DFT results

compound & space group & theory & result \\
\hline
CaLaSe₂ & P4/mmm, no. 123 & HSEsol+SOC & conventional cell volume (4 atoms) 106.0 Å³ \\
CsI (caesium iodide) & Fm3̄m, no. 225 & DFT (PBEsol) & conventional cell volume 446.7 Å³; number of formula units Z 4 \\
CsSbCl₆ (caesium hexachloroantimonate) & C2/c, no. 15 & r2SCAN+rVV10 & conventional cell volume (32 atoms) 924.2 Å³ \\
Hf₄MgN₂Te & P6̄m2, no. 187 & r2SCAN meta-GGA & conventional cell volume 136.7 Å³; number of atoms in the cell 8 \\
Ag5Nb8O24 & P1 & r2SCAN meta-GGA & conventional cell volume (Z = 1) 468.4 Å³; volume per atom 12.66 Å³ \\
Rh₃Ni₃Ru₂Al₈ & P4/mmm, no. 123 & HISS & conventional cell volume (16 atoms) 199.5 Å³; volume per atom 12.47 Å³ \\
Rb₃PuV₂O₈ & P3̄m1, no. 164 & r2SCAN+U & conventional cell volume (14 atoms) 253.3 Å³ \\
Ga3Al2P3As2 & Imm2 & DFT (PBEsol) & conventional cell volume 424.4 Å³; number of atoms in the cell 20; volume per atom 21.22 Å³ \\
BaAg₅ & P6/mmm, no. 191 & r2SCAN meta-GGA & conventional cell volume 136.4 Å³; number of atoms in the cell 6; volume per atom 22.74 Å³ \\
Th3RuAl5 & P-62m & DFT (PBEsol) & conventional cell volume 193.3 Å³; number of formula units Z 1; volume per atom 21.48 Å³ \\
CdNbPt₂ & P4/mmm, no. 123 & BEEF-vdW & conventional cell volume (Z = 1) 69.30 Å³; volume per atom 17.33 Å³ \\
Zn₃(PO₄)₂ (trizinc diphosphate) & P1̄, no. 2 & r2SCAN meta-GGA & conventional cell volume (26 atoms) 288.1 Å³ \\
MnS (manganous sulfide) & R3̄m, no. 166 & PBEsol+U & conventional cell volume (hexagonal axes) 104.2 Å³; number of formula units Z 3 \\
Er₂Re₃Si₅ & P4/mnc, no. 128 & r2SCAN meta-GGA & conventional cell volume 651.6 Å³; number of atoms in the cell 40 \\
KAuBr₂ & I4/mcm, no. 140 & r2SCAN+rVV10 & conventional cell volume 492.2 Å³; number of formula units Z 4 \\
ZrIr7 & Fm-3m & PET-OMat-S (machine-learned potential) & conventional cell volume 482.9 Å³; number of formula units Z 4 \\
Rb₆Mn₂ZrO₂F₁₀ & I4/mmm, no. 139 & r2SCAN+U+rVV10 & conventional cell volume 727.0 Å³; number of formula units Z 2 \\
Zn₈S₅Se₃ & P3m1, no. 156 & PET-MAD-S 1.6 (machine-learned potential) & conventional cell volume 332.0 Å³; number of formula units Z 1 \\
Ba₄HfGe₃O₁₂ & P4/mmm, no. 123 & MACE-MPA-0 (machine-learned potential) & conventional cell volume (20 atoms) 261.4 Å³ \\
La2OsCuSi4 & Amm2 & r2SCAN meta-GGA & conventional cell volume 302.8 Å³; number of formula units Z 2; volume per atom 18.92 Å³ \\
1T-MnO2 & P-3m1 & r2SCAN+U & conventional cell volume (Z = 1) 33.33 Å³ \\
WO3 & P21/c & r2SCAN meta-GGA & conventional cell volume (16 atoms) 212.5 Å³; volume per atom 13.28 Å³ \\
Ta₂O₅ (ditantalum pentoxide) & C2/m, no. 12 & r2SCAN meta-GGA & conventional cell volume (Z = 20) 1826 Å³ \\
Y₂Te₅O₁₃ & P1̄, no. 2 & r2SCAN+rVV10 & conventional cell volume (Z = 2) 603.2 Å³; volume per atom 15.08 Å³ \\